Calculated properties

Compound, Space group, System, Functional, Remark, Result
Ba2BiI, No. 166, -, r²SCAN+rVV10, -, energy above hull (E_hull) 0.0 meV/atom; E_coh per atom 3.70 eV/atom; ρ 5.50 g/cm^3; heat of formation with spin-orbit effects included -1.567 eV/atom
Rb3TaF7, No. 8, -, DFT-r2SCAN, -, average volume per atom 19.5 Å^3/atom
La3MnN5, I4/mcm, -, DFT-r2SCAN, -, electron occupation of the 2p subshell per nitrogen atom 3.9; occupied N 2p band center relative to the Fermi level -3.08 eV
NiRhO2, No. 166, -, r²SCAN+U, -, width of the energy range where the principal components of Re ε differ in sign 0.09 eV; average imaginary part of the interband relative permittivity (800–2500 nm) 22
Zn3P2S8, P-4n2, -, DFT-r2SCAN, -, static ε_r 8.4
CaHfO3, No. 63, -, r²SCAN shifted to the HSE06 gap, -, refractive index in the long-wavelength limit 1.95; high-frequency relative permittivity 3.82; 589 nm refractive index 1.99; static electronic birefringence 0.014; Δn at 589 nm 0.016; Abbe coefficient 44
ScIrGa, Pnma, -, DFT-r2SCAN, -, average Bader volume of Sc 10.7 Å³; average Bader volume of Ir 25.8 Å³; average Bader volume of Ga 14.4 Å³
ordered SnSe0.5S1.5, No. 166, -, DFT (LDA), -, calculated bandgap 0.66 eV
Ca3Se2S, No. 71, -, r²SCAN + spin-orbit coupling, -, valence-band Δ_SO 0.32 eV; hole-band spin splitting 0.00 meV; spin-splitting parameter α of the valence band 0.00 eV Å; spin-orbit-induced spin splitting in the conduction band 0.00 meV; spin-splitting parameter α of the conduction band 0.00 eV Å
Zr2Cu2Si2AsP, P4mm, -, DFT-r2SCAN, -, electron occupation of the 4s subshell per arsenic atom 1.5; occupied As 4s band center relative to the Fermi level -12.23 eV; electron occupation of the 4p subshell per arsenic atom 3.9; occupied As 4p band center relative to the Fermi level -4.24 eV; electron occupation of the 3p subshell per phosphorus atom 4.0; occupied P 3p band center relative to the Fermi level -4.47 eV
ordered Sn0.5Ge0.5O, No. 129, +1% uniaxial deformation along [100], rVV10, -, energy difference ΔE with respect to the unstrained lattice 0.032 meV/atom; uniaxial normal stress (compression negative) 0.061 GPa
ZnInGaO4, No. 160, "As_O center, 3a position with (x, y, z) = (0, 0, 0.36)", r²SCAN with HSE06 band edges, further charges may be stable, emission linewidth at 300 K for hole capture by the -1 charge state 0.49 eV
Ca2Ag5Al4, No. 69, -, DFT-r2SCAN, -, plasma energy ħω_p 4.15 eV; √⟨v_F²⟩ 5.91 ×10⁵ m/s; ρλ 18.8 ×10⁻¹⁶ Ω m²; minimum plasma frequency 3.94 eV; max. plasma freq. 4.52 eV; product of resistivity and electron mean free path along the most favourable axis 15.1 ×10⁻¹⁶ Ω m²
Sr6In5Sn, Cmmm, -, DFT-r2SCAN, -, N(E_F) with SOC 0.53 per eV per atom
Ag2MnAlS4, I-4, -, DFT-r2SCAN, "metallic, and in good metals electrons carry most of the heat", "Pugh's ductility index (B/G) 4.83; v_l 4.52 km/s; transverse speed of sound 1.82 km/s; average sound speed v_avg 2.06 km/s; T_D 221 K; κ_L,min 0.59 W m⁻¹ K⁻¹"
LaB6, No. 221, -, DFT (LDA), -, calculated bandgap 0.00 eV
Mg2Sc6O, No. 225, -, DFT-HSE06, -, lowest optical-branch frequency at the BZ center (negative for an imaginary mode) 57.10 1/cm
RbC4N5, No. 14, -, DFT-r2SCAN, -, electron–LO-phonon coupling constant α_e 14.2; hole polaron coupling constant (Froehlich alpha) 17.8; average energy of the polar longitudinal-optic modes 17 meV
MgVO3, Cmcm, -, r²SCAN+U, -, heat capacity per unit mass at 300 K 0.728 J g⁻¹ K⁻¹
K2Ag2HfS4, No. 21, -, r²SCAN+rVV10, -, m_e* along b 0.39 m_0; electron effective mass along a 0.40 m_0; conduction-band effective mass along c 0.47 m_0
Sc3SnO(101) slab, No. 127, t_film = 12.7 Å, DFT-HSE06, -, calculated bandgap 0.00 eV
NiRh2Pt2(105) slab, No. 139, -, DFT-r2SCAN, -, specific surface energy 1.96 J m-2
Pb(OH)Br, No. 62, hole transport, r²SCAN + spin-orbit coupling, -, thermoelectric power at 900 K and a carrier density of 1e+18 cm⁻³ 770 uV/K; thermoelectric power at 900 K and a carrier density of 1e+19 cm⁻³ 572 uV/K; thermoelectric power at 900 K and a carrier density of 1e+20 cm⁻³ 375 uV/K; thermoelectric power at 900 K and a carrier density of 1e+21 cm⁻³ 183 uV/K
Y2Au3Zn2, Cmcm, -, DFT-r2SCAN, -, optical reflectivity R at 450 nm 53 %; optical reflectivity R at 550 nm 62 %; optical reflectivity R at 633 nm 69 %; optical reflectivity R at 650 nm 70 %
4H-SiC, -, Cl_C-Si_C, DFT-HSE06, -, "binding energy E_b (Fermi level at the valence band maximum, energy cost of separating the pair) -0.26 eV; binding energy E_b (Fermi level in the middle of the gap, energy cost of separating the pair) 0.04 eV; binding energy E_b (Fermi level at the conduction band minimum, energy cost of separating the pair) -0.06 eV; binding energy E_b (neutral defects, energy cost of separating the pair) -0.07 eV"
ZrGe2O6, No. 136, -, DFT-r2SCAN, -, ρ 5.85 g/cm^3; energy above the convex hull of competing phases 124 meV/atom; E_coh per atom 5.74 eV/atom
Sr3MnBr8, No. 21, -, r²SCAN+U+rVV10 shifted to the HSE06 gap, -, "optical absorption edge at 1 μm⁻¹ (direct transitions only) 5.62 eV; calculated E_onset − E_g 0.68 eV; optical absorption edge at 10 μm⁻¹ (direct transitions only) 5.92 eV; linear absorption coefficient (direct transitions, 589 nm) 0.00 per μm; photovoltaic efficiency limit of a 0.5 μm film from direct optical transitions 0.0 %"
C20H40CoN4O12, No. 2, -, r²SCAN+rVV10, -, electric field gradient V_zz at Co -10.9 ×10²¹ V/m²; EFG asymmetry (Co) 0.72; magnitude of the Co quadrupole coupling constant 110 MHz; maximum cobalt nuclear quadrupole resonance (NQR) frequency 22.4 MHz
K3LaTe2O9, No. 194, -, DFT-r2SCAN, -, d_NN(Te–O) 1.87 angstrom; d_NN(La–O) 2.37 angstrom; d_NN(K–O) 2.87 angstrom
YPd7Te2, No. 139, -, DFT-r2SCAN, -, ratio of absorption cross-section to particle volume for a small sphere suspended in water at wavelengths of 400 to 700 nm 17 μm²/μm³; ratio of absorption cross-section to particle volume for a small sphere suspended in water at wavelengths of 700 to 1350 nm 5.2 μm²/μm³
SrBiAlS4, No. 11, -, r²SCAN+rVV10, -, dE_g/dP -3.3 meV/GPa; calculated band gap volume deformation potential 0.11 eV; calculated a_V (lowest direct gap) 1.54 eV; modulus of hydrostatic compression 33.5 GPa
BaMg2Zn2Ge2, No. 166, -, DFT-r2SCAN, -, interband ε_2 at 0.5 eV 5.3; interband ε_2 at 0.75 eV 20; interband ε_2 at 1 eV 16; interband ε_2 at 1.25 eV 20; interband ε_2 at 1.5 eV 24; interband ε_2 at 2 eV 22